DFT results

| compound | symmetry | functional | remark | result |
|---|---|---|---|---|
| orthorhombic MgSiSbAs | I212121, orthorhombic | mBEEF | - | volume of the conventional unit cell (16 atoms) 424.0 Å³ |
| triclinic gold gallium telluride AuGaTe2 | P1, triclinic | rVV10 | - | unit-cell volume (8 atoms) 244.0 Å³; volume per atom 30.50 Å³ |
| monoclinic Mg4Mn5(AsO4)6 | P21/c, monoclinic | r2SCAN+U | - | volume of the conventional unit cell 982.0 Å³; number of atoms in the cell 78; volume per atom 12.59 Å³ |
| orthorhombic intermetallic La2PtNiZn4 | Amm2, orthorhombic | r2SCAN+rVV10 | - | volume of the unit cell (Z = 2) 305.0 Å³ |
| hexagonal intermetallic LaHfAu2Ga2 | P-6m2, hexagonal | GGA-PBEsol | - | volume of the conventional unit cell 121.9 Å³; number of formula units Z 1; volume per atom 20.31 Å³ |
| In3Te | R-3m | r2SCAN+rVV10 | - | unit cell volume (hexagonal axes) 345.4 Å³; number of atoms in the cell 12 |
| cubic scandium cobalt boride ScCo3B | Pm-3m, cubic | HISS | doubtful | cell volume (5 atoms) 63.12 Å³; volume per atom 12.62 Å³ |
| tetragonal palladium tin antimonide Pd4SnSb | P4mm, tetragonal | OFR2 | - | unit-cell volume (6 atoms) 104.9 Å³ |
| orthorhombic calcium tin zinc oxide CaSnZn2O4 | Pmm2, orthorhombic | GGA-PBEsol | - | conventional cell volume 126.9 Å³; number of formula units Z 1 |
| VIr3 | I4/mmm | GGA-PBEsol | - | unit-cell volume (8 atoms) 109.5 Å³; volume per atom 13.68 Å³ |
| tetragonal intermetallic Hf2NbZn | P4/mmm, tetragonal | r2SCAN meta-GGA | - | volume of the unit cell (Z = 1) 75.78 Å³ |
| rhombohedral Ti3Se5Te | R3, rhombohedral | rev-vdW-DF2 | - | volume of the unit cell (hexagonal axes) 605.1 Å³; number of formula units Z 3 |
| hexagonal iron gallium germanide Fe6GaGe | P-6m2, hexagonal | r2SCAN meta-GGA | - | cell volume 97.81 Å³; number of formula units Z 1; volume per atom 12.23 Å³ |
| tetragonal Be2GePbP4 | I-4, tetragonal | GAM | - | unit cell volume 311.4 Å³; number of formula units Z 2 |
| hexagonal tantalum iron antimonide TaFeSb | P63mc, hexagonal | GGA-PBEsol | - | cell volume 99.04 Å³; number of formula units Z 2; volume per atom 16.51 Å³ |
| tetragonal zirconium niobium vanadium germanide ZrNbV2Ge2 | P4mm, tetragonal | PET-OMat-S (machine-learned potential) | - | unit cell volume (6 atoms) 97.68 Å³ |
| CaScAl3O7 | P-1 | HSE06 hybrid DFT | - | conventional cell volume 323.0 Å³; number of atoms in the cell 24; volume per atom 13.46 Å³ |
| cubic zirconium platinum germanide Zr4Pt7Ge6 | Im-3m, cubic | PET-OMAD-S (machine-learned potential) | - | volume of the conventional unit cell 561.5 Å³; number of atoms in the cell 34; volume per atom 16.52 Å³ |
| tetragonal thallium zinc chloride Tl3ZnCl5 | I4/mcm, tetragonal | GGA-PBEsol | - | unit cell volume (36 atoms) 968.3 Å³; volume per atom 26.90 Å³ |
| triclinic magnesium copper indium sulfide MgCu2In2S5 | P1, triclinic | PET-OMAD-S (machine-learned potential) | - | volume of the conventional unit cell (Z = 2) 422.9 Å³ |
| NaCuSe | P-6m2 | SevenNet-l3i5 (machine-learned potential) | - | unit-cell volume (Z = 1) 62.86 Å³; volume per atom 20.95 Å³ |
| trigonal TaW3CN3 | P3m1, trigonal | PET-MAD-S 1.6 (machine-learned potential) | - | volume of the conventional unit cell (8 atoms) 83.39 Å³ |
| orthorhombic barium silver aluminum silicide BaAgAl2Si | Imm2, orthorhombic | r2SCAN meta-GGA | - | conventional cell volume (10 atoms) 223.6 Å³ |
| cubic intermetallic AuAg | Fd-3m, cubic | GGA-PBEsol | - | cell volume (Z = 16) 537.9 Å³ |
| Ba4HfSnRu2O12 | R-3m | r2SCAN meta-GGA | - | cell volume V (hexagonal axes, 60 atoms) 868.4 Å³; volume per atom 14.47 Å³ |
| monoclinic chromium tetraphosphide | C2/c, monoclinic | r2SCAN meta-GGA | - | unit cell volume 297.6 Å³; number of formula units Z 4; volume per atom 14.88 Å³ |
| orthorhombic intermetallic Ni3Zn3Ga2 | Pmmm, orthorhombic | HSEsol | - | volume of the unit cell (Z = 1) 97.40 Å³; volume per atom 12.17 Å³ |
| rhombohedral LuSiO | R-3m, rhombohedral | r2SCAN meta-GGA | - | cell volume (hexagonal axes, 18 atoms) 291.8 Å³ |
| MgIn5 | P-62m | GGA-PBE | - | unit cell volume 158.9 Å³; number of formula units Z 1; volume per atom 26.48 Å³ |
| CsCl-type CaPd | Pm-3m, cubic | DFT-LDA | - | unit cell volume 39.82 Å³; number of formula units Z 1; volume per atom 19.91 Å³ |
| B1 zinc telluride | - | PET-OMAD-S (machine-learned potential) | - | unit cell volume (8 atoms) 181.4 Å³; volume per atom 22.67 Å³ |
| monoclinic intermetallic Ag6Al | C2/m, monoclinic | r2SCAN meta-GGA | - | cell volume 237.1 Å³; number of atoms in the cell 14 |